rhombohedral Pu3Ca5N8 in R-3m, no. 166; r2SCAN; unit cell volume (hexagonal axes, 48 atoms) 710.4 Å³
half-Heusler BiNiY; PBEsol; unit cell volume 261.0 Å³; number of atoms in the cell 12
rhombohedral GeBi2Te4 in R3m, no. 160; rev-vdW-DF2; unit cell volume (hexagonal axes) 682.1 Å³; number of atoms in the cell 21
monoclinic Zn2MoO7Te in P2_1, no. 4; HSE06; unit cell volume (Z = 2) 321.2 Å³
cubic CoMnTiGe in F-43m, no. 216; r2SCAN; unit cell volume 192.0 Å³; number of formula units Z 4; volume per atom 12.00 Å³
rhombohedral Sc2N in R-3m, no. 166; rVV10; unit cell volume (hexagonal axes, Z = 6) 291.4 Å³; volume per atom 16.19 Å³
monoclinic TaAgCu2SSe3 in Cm, no. 8; PET-OMat-S+D3(BJ) (machine-learned potential); unit cell volume (16 atoms) 369.8 Å³
tetragonal PbCdSe2 in P4/mmm, no. 123; HSE06; unit cell volume (Z = 1) 105.0 Å³; volume per atom 26.26 Å³
tetragonal CdY2S4 in I-42d, no. 122; PET-OMAD-S (machine-learned potential); unit cell volume 658.4 Å³; number of formula units Z 4
trigonal La2O2Te in P-3m1, no. 164; r2SCAN; unit cell volume (5 atoms) 113.3 Å³
infinite-layer NiYO2; HSE06 (remark: doubtful); unit cell volume 46.34 Å³; number of atoms in the cell 4
monoclinic ScMgTlS3 in P2/m, no. 10; r²SCAN+rVV10; unit cell volume (Z = 2) 254.5 Å³
orthorhombic MgB4 in Pnma, no. 62; PBEsol; unit cell volume 176.7 Å³; number of atoms in the cell 20; volume per atom 8.834 Å³
orthorhombic Ga2AuAgBa in Imm2, no. 44; r2SCAN; unit cell volume (Z = 2) 232.1 Å³
monoclinic MnPbBr2I2 in C2/m, no. 12; r²SCAN+D3(BJ); unit cell volume 416.5 Å³; number of formula units Z 2
trigonal Mg2Bi2Te5 in P-3m1, no. 164; vdW-DF-cx; unit cell volume (Z = 1) 275.4 Å³
GaGe5 in P-3m1; LDA; unit cell volume (Z = 1) 108.7 Å³
orthorhombic RuP4H4 in I222, no. 23; r2SCAN; unit cell volume 436.7 Å³; number of atoms in the cell 36
trigonal Au6Cs4S5 in P31m, no. 157; r2SCAN; unit cell volume (Z = 1) 501.7 Å³
HfPtSi in Pnma; r2SCAN; unit cell volume (12 atoms) 192.0 Å³; volume per atom 16.00 Å³
monoclinic Al3Ga3Au4Ag2O12 in P2/m, no. 10; HSE06; unit cell volume (24 atoms) 277.7 Å³; volume per atom 11.57 Å³
tetragonal BeLi2I4 in I-42m, no. 121; r²SCAN+rVV10; unit cell volume (14 atoms) 460.3 Å³
rock-salt HfN in Fm-3m, no. 225; revTPSS; unit cell volume (8 atoms) 91.80 Å³
monoclinic ZrSe2Br2 in C2/m, no. 12; rVV10; unit cell volume 558.4 Å³; number of formula units Z 4
rhombohedral Cu5CoS8 in R-3m, no. 166; PBEsol; unit cell volume (hexagonal axes) 656.4 Å³; number of atoms in the cell 42
PbDyBi3Si3O13 in P-3; r2SCAN; unit cell volume 576.2 Å³; number of atoms in the cell 42
orthorhombic AgSb2Au in Cmmm, no. 65; LDA; unit cell volume (Z = 2) 172.3 Å³
Ce2PtRh5B2 in I4/mmm; MACE-MPA-0 (machine-learned potential); unit cell volume (Z = 2) 305.5 Å³
rhombohedral Ti3Te4 in R-3, no. 148; PBEsol; unit cell volume (hexagonal axes) 1134 Å³; number of formula units Z 6; volume per atom 27.01 Å³
trigonal Ge2Mn2O5 in P-3m1, no. 164; vdW-DF; unit cell volume 114.5 Å³; number of formula units Z 1
TiGe3O8 in Immm; LDA; unit cell volume (24 atoms) 230.6 Å³
AlMo2TiC2 MAX phase; HSE06; unit cell volume (12 atoms) 142.4 Å³; volume per atom 11.87 Å³